Ag2MnCr2Se6 in C2/m, monoclinic
functional: r²SCAN
valence-band hole effective mass at an angle of 11° to a: 0.27 m₀
m_h* (∥ b): 0.86 m₀
hole eff. mass (11° from ab-plane normal): 1.5 m₀

indium phosphide, Au_i migration, singly positive
functional: CCSD(T) embedded in RPA+
3D migration barrier: 0.68 eV

Ca2Cu3Zn in Fmmm
functional: r²SCAN
V_zz(Zn): 6.23 ×10²¹ V/m²
η_Q(Zn): 0.03
unsigned quadrupole coupling constant (QCC) of Zn: 18.4 MHz
frequency of the uppermost Zn NQR line: 5.51 MHz

Cs4Rb3KH8 in R-3m
functional: r2SCAN+rVV10
number of electrons in occupied 5p states per Cs atom: 6.0
centre of gravity of the occupied Cs 5p states with respect to the top of the valence band: -8.44 eV
number of electrons in occupied 4p states per Rb atom: 6.0
centre of gravity of the occupied Rb 4p states with respect to the top of the valence band: -10.65 eV
number of electrons in occupied 3p states per K atom: 6.0
centre of gravity of the occupied K 3p states with respect to the top of the valence band: -13.44 eV

GaPoBr in Pnnm, orthorhombic
functional: r2SCAN+rVV10
energy above the hull (EAH): 0.0 meV/atom
atomisation energy per atom: 2.90 eV atom⁻¹
mass per unit volume: 6.21 g/cm³
formation energy E_f calculated with spin–orbit coupling (SOC): -0.527 eV atom⁻¹

BaLaAuTe3 in Cmcm, orthorhombic
functional: HSE06+SOC
intrinsic S_aa(900 K): -87 uV/K
intrinsic b-axis thermopower at 600 K: 221 uV/K
intrinsic b-axis thermopower at 900 K: 142 uV/K
Seebeck tensor component S_cc at 600 K without doping: 344 uV/K
Seebeck tensor component S_cc at 900 K without doping: 270 uV/K

MoAu4 in R-3m
functional: WC
density of states N(E) averaged over approximately E_F ± 0.2 eV: 0.577 states/eV per atom

LaFCl2 in C2/c, monoclinic, fixed TbFCl2 cell
functional: PBEsol+SOC
calculated direct band gap: 4.632 eV

Mn24Al5 in I-43m, cubic
functional: r²SCAN
remark: metallic, and in good metals electrons carry most of the heat
ratio of bulk modulus to shear modulus: 1.22
longitudinal elastic wave velocity (v_l): 5.03 km/s
sound velocity v_T (shear mode): 3.15 km/s
mean sound speed: 3.47 km/s
θ_D: 434 K
minimum phonon thermal conductivity: 1.1 W/m·K

SiAs2Te4 in R-3m, rhombohedral
functional: r2SCAN+SOC
remark: The undoped crystal's own electrons and holes change the coefficient by 10 μV/K or more up to 10²⁰ per cm³ at 300 K, up to 10²⁰ at 600 K and up to 10²¹ at 900 K, and the second set's often at heavier doping and lower temperature too. Those values, of which some even have their sign reversed, hang on the overlap, and on giving electrons and holes the same relaxation time. r2SCAN can close a real gap. HSE06 gives these bands a gap of 0.02 eV
intrinsic Seebeck coefficient at 900 K with DOS scattering: -7 uV/K

InAsSe3 in Cmc21, orthorhombic, Sn at the As position (SnAs)
functional: r2SCAN+rVV10 with HSE06 band edges
remark: further charges may be stable
ZPL energy for hole capture by the -1 charge state: 0.64 eV
Franck–Condon shift for hole capture at charge -1: 0.21 eV
mean phonon energy ħω for hole capture at q = -1: 17 meV
S (Huang–Rhys, lower bound) for h⁺ capture at q = -1: 12.0
ΔE_b (classical, nonradiative hole capture, q = -1): 0.23 eV
luminescence band maximum for radiative capture of a hole by the defect with charge -1: 0.43 eV

Ni2V4O9 in Cc
functional: r2SCAN+U
calculated Kane energy at the minimum direct band gap: 0.02 eV
calculated blueshift of the optical absorption onset from the electronic band gap: 0.03 eV
optical anisotropy Δn (589 nm): 0.191
refractive index at a wavelength of 589 nm: 2.20

ZnPd5As in P4/mmm, tetragonal
functional: r²SCAN
mass per unit volume: 10.38 g/cm³
average nearest-neighbor distance: 2.566 Å
a: 3.964 Å
c-axis length: 6.849 Å
average of the 12 shortest interatomic distances from the Zn site: 2.772 Å

sulfuryl chloride in Fdd2, orthorhombic, 4 GPa
functional: r2SCAN+D3(BJ)
remark: doubtful: it relaxed to a cell whose proportions differ from the given one's by over 8%
harmonic mean of the directional hole effective masses: 2.808 m₀

Sr2In7 in P-3m1, trigonal
functional: the RPA on the volume (on r2SCAN's orbitals)
V_RPA: 27.93 Å^3/atom

RhSi3P3 in P21
functional: r²SCAN
single-crystal elastic constant C46: -2.2 GPa

TeSeO4 in Pmmn, orthorhombic
functional: r2SCAN+rVV10
remark: has imaginary modes; without LO-TO splitting
highest-frequency Γ mode without LO–TO splitting: 824 cm-1

CdZn4S3Te2 in R3m
functional: HISS
C13: 37.63 GPa
C33: 122.8 GPa
C44: 22.69 GPa
Poisson's ratio ν_H in the Hill approximation: 0.309
isotropic aggregate V_P: 4.458 km/s
aggregate shear-wave velocity V_S: 2.344 km/s

ScZr2Ir2 in Cmcm, orthorhombic
functional: r²SCAN
K_0: 157 GPa

lanthanum oxyhydroxide in P21/m, monoclinic
functional: r²SCAN
electron effective mass m_e* along the b direction: 0.48 m₀
electron effective mass m_e* at 16° from a: 0.61 m₀
electron mass 16° off the ab-plane normal: 0.75 m₀

BaPdC2O6 in R-3m, rhombohedral
functional: LAK
remark: doubtful: it includes the strain energy of another functional's geometry
E_f: -1.72 eV atom⁻¹

Rb2CrVS4 in C2/c, monoclinic
functional: r2SCAN+rVV10
density of states effective mass for electrons: 8.4 m₀
effective density of states for electrons at T = 300 K: 6.2e+20 cm⁻³
CB1–CB2 separation within the CBM spin channel: 0.01 eV
effective mass of a hole (m*_h): 37 m₀
hole density-of-states effective mass: 13 m₀
effective density of states for holes at T = 300 K: 1.1e+21 cm⁻³

Rb3CrCl7 in P4/mbm
functional: r2SCAN+U+rVV10
average QTAIM atomic volume of Rb: 27.9 Å^3
average QTAIM atomic volume of Cr: 8.5 Å^3
average QTAIM atomic volume of Cl: 31.0 Å^3

Ba2YGaTe5 in Cmc21, orthorhombic, hole carriers
functional: r2SCAN+SOC
remark: The undoped crystal's own electrons and holes change the coefficient by 10 μV/K or more up to 10¹⁸ per cm³ at 600 K and up to 10¹⁹ at 900 K, and the second set's often at heavier doping and lower temperature too. Those values, of which some even have their sign reversed, hang on the gap, and on giving electrons and holes the same relaxation time. r2SCAN usually makes a gap too narrow. HSE06 gives these bands a gap of 0.82 eV
thermopower at 600 K for a doping level of 1e+18 cm⁻³: 424 uV/K
thermopower at 600 K for a doping level of 1e+19 cm⁻³: 347 uV/K
thermopower at 600 K for a doping level of 1e+20 cm⁻³: 176 uV/K
thermopower at 600 K for a doping level of 1e+21 cm⁻³: 48 uV/K